Computed values

formula & symmetry & system & method & remark & result \\
\hline
β-HfNBr & - & electrons in the conduction band & HSE06 + spin-orbit coupling & - & Seebeck coefficient at 900 K (doping 1e+18 per cm³) -683 μV/K; Seebeck coefficient at 900 K (doping 1e+19 per cm³) -485 μV/K; Seebeck coefficient at 900 K (doping 1e+20 per cm³) -286 μV/K; Seebeck coefficient at 900 K (doping 1e+21 per cm³) -95 μV/K \\
ScAuGe & P63mc & holes & r2SCAN + spin-orbit coupling & The undoped crystal's own electrons and holes change the coefficient by 10 μV/K or more up to 10²⁰ per cm³ at 300 K, up to 10²⁰ at 600 K and up to 10²⁰ at 900 K, and the second set's often at heavier doping and lower temperature too. Those values, of which some even have their sign reversed, hang on the overlap, and on giving electrons and holes the same relaxation time. r2SCAN can close a real gap. HSE06 gives these bands no gap & Seebeck coefficient at 900 K (doping 1e+18 per cm³) 13 μV/K; Seebeck coefficient at 900 K (doping 1e+19 per cm³) 13 μV/K; Seebeck coefficient at 900 K (doping 1e+20 per cm³) 18 μV/K; Seebeck coefficient at 900 K (doping 1e+21 per cm³) 49 μV/K \\
rock-salt RbH & Fm-3m & electrons & r2SCAN + spin-orbit coupling & - & Seebeck coefficient at 900 K (doping 1e+18 per cm³) -668 μV/K; Seebeck coefficient at 900 K (doping 1e+19 per cm³) -470 μV/K; Seebeck coefficient at 900 K (doping 1e+20 per cm³) -275 μV/K; Seebeck coefficient at 900 K (doping 1e+21 per cm³) -108 μV/K \\
Ba₂BiNbO₆ & No. 148 & p-type conduction & HSE06 + spin-orbit coupling & - & Seebeck coefficient at 900 K (doping 1e+18 per cm³) 656 μV/K; Seebeck coefficient at 900 K (doping 1e+19 per cm³) 458 μV/K; Seebeck coefficient at 900 K (doping 1e+20 per cm³) 267 μV/K; Seebeck coefficient at 900 K (doping 1e+21 per cm³) 111 μV/K \\
KAlF₄ & No. 11 & p-type conduction & r2SCAN + spin-orbit coupling & The holes are so heavy that they may hop rather than move in bands, which the calculation assumes & Seebeck coefficient at 900 K (doping 1e+18 per cm³) 869 μV/K; Seebeck coefficient at 900 K (doping 1e+19 per cm³) 671 μV/K; Seebeck coefficient at 900 K (doping 1e+20 per cm³) 472 μV/K; Seebeck coefficient at 900 K (doping 1e+21 per cm³) 273 μV/K \\
CrB-type TaB & - & electrons in the conduction band & r2SCAN + spin-orbit coupling & The undoped crystal's own electrons and holes change the coefficient by 10 μV/K or more up to 10²¹ per cm³ at 300 K, up to 10²¹ at 600 K and up to 10²¹ at 900 K, and the second set's often at heavier doping and lower temperature too. Those values hang on the overlap, and on giving electrons and holes the same relaxation time. r2SCAN can close a real gap. HSE06 gives these bands no gap & Seebeck coefficient at 900 K (doping 1e+18 per cm³) -34 μV/K; Seebeck coefficient at 900 K (doping 1e+19 per cm³) -34 μV/K; Seebeck coefficient at 900 K (doping 1e+20 per cm³) -34 μV/K; Seebeck coefficient at 900 K (doping 1e+21 per cm³) -32 μV/K \\
Ga₅As₃S₃ & No. 25 & electrons in the conduction band & r2SCAN + spin-orbit coupling & - & Seebeck coefficient at 900 K (doping 1e+18 per cm³) -487 μV/K; Seebeck coefficient at 900 K (doping 1e+19 per cm³) -299 μV/K; Seebeck coefficient at 900 K (doping 1e+20 per cm³) -151 μV/K \\
skutterudite IrAs₃ & - & p-type conduction & HSE06 + spin-orbit coupling & - & Seebeck coefficient at 900 K (doping 1e+18 per cm³) 330 μV/K; Seebeck coefficient at 900 K (doping 1e+19 per cm³) 178 μV/K; Seebeck coefficient at 900 K (doping 1e+20 per cm³) 67 μV/K \\
Ba₂BiO₄ & No. 1 & electrons in the conduction band & r2SCAN + spin-orbit coupling & The undoped crystal's own electrons and holes change the coefficient by 10 μV/K or more up to 10¹⁸ per cm³ at 300 K, up to 10¹⁹ at 600 K and up to 10²⁰ at 900 K, and the second set's often at heavier doping and lower temperature too. Those values hang on the gap, and on giving electrons and holes the same relaxation time. r2SCAN usually makes a gap too narrow. HSE06 gives these bands a gap of 0.59 eV & Seebeck coefficient at 900 K (doping 1e+18 per cm³) -99 μV/K; Seebeck coefficient at 900 K (doping 1e+19 per cm³) -117 μV/K; Seebeck coefficient at 900 K (doping 1e+20 per cm³) -194 μV/K; Seebeck coefficient at 900 K (doping 1e+21 per cm³) -76 μV/K \\
chalcopyrite-type NaPN₂ & - & electrons in the conduction band & HSE06 + spin-orbit coupling & - & Seebeck coefficient at 900 K (doping 1e+18 per cm³) -626 μV/K; Seebeck coefficient at 900 K (doping 1e+19 per cm³) -428 μV/K; Seebeck coefficient at 900 K (doping 1e+20 per cm³) -237 μV/K; Seebeck coefficient at 900 K (doping 1e+21 per cm³) -95 μV/K \\
Mg₃SeS₂ & No. 9 & electrons in the conduction band & HSE06 + spin-orbit coupling & - & Seebeck coefficient at 900 K (doping 1e+18 per cm³) -470 μV/K; Seebeck coefficient at 900 K (doping 1e+19 per cm³) -278 μV/K; Seebeck coefficient at 900 K (doping 1e+20 per cm³) -135 μV/K \\
zinc-blende InAs & No. 216 & electrons in the conduction band & HSE06 + spin-orbit coupling & - & Seebeck coefficient at 900 K (doping 1e+18 per cm³) -162 μV/K; Seebeck coefficient at 900 K (doping 1e+19 per cm³) -94 μV/K \\
Cu₂ZnSiTe₂S₂ & No. 5 & p-type conduction & HSE06 + spin-orbit coupling & - & Seebeck coefficient at 900 K (doping 1e+18 per cm³) 713 μV/K; Seebeck coefficient at 900 K (doping 1e+19 per cm³) 516 μV/K; Seebeck coefficient at 900 K (doping 1e+20 per cm³) 326 μV/K; Seebeck coefficient at 900 K (doping 1e+21 per cm³) 160 μV/K \\
Ag3SbSe2S2 & C2 & holes & r2SCAN + spin-orbit coupling & The undoped crystal's own electrons and holes change the coefficient by 10 μV/K or more up to 10¹⁸ per cm³ at 600 K and up to 10¹⁹ at 900 K, and the second set's often at heavier doping and lower temperature too. Those values, of which some even have their sign reversed, hang on the gap, and on giving electrons and holes the same relaxation time. r2SCAN usually makes a gap too narrow. HSE06 gives these bands a gap of 1.07 eV & Seebeck coefficient at 900 K (doping 1e+18 per cm³) -99 μV/K; Seebeck coefficient at 900 K (doping 1e+19 per cm³) 405 μV/K; Seebeck coefficient at 900 K (doping 1e+20 per cm³) 322 μV/K; Seebeck coefficient at 900 K (doping 1e+21 per cm³) 162 μV/K \\
Sr₂Nb₂O₇ & No. 63 & electrons in the conduction band & HSE06 + spin-orbit coupling & - & Seebeck coefficient at 900 K (doping 1e+18 per cm³) -638 μV/K; Seebeck coefficient at 900 K (doping 1e+19 per cm³) -441 μV/K; Seebeck coefficient at 900 K (doping 1e+20 per cm³) -251 μV/K; Seebeck coefficient at 900 K (doping 1e+21 per cm³) -115 μV/K \\
LiSrAs & No. 62 & electrons in the conduction band & HSE06 + spin-orbit coupling & - & Seebeck coefficient at 900 K (doping 1e+18 per cm³) -656 μV/K; Seebeck coefficient at 900 K (doping 1e+19 per cm³) -459 μV/K; Seebeck coefficient at 900 K (doping 1e+20 per cm³) -272 μV/K; Seebeck coefficient at 900 K (doping 1e+21 per cm³) -119 μV/K \\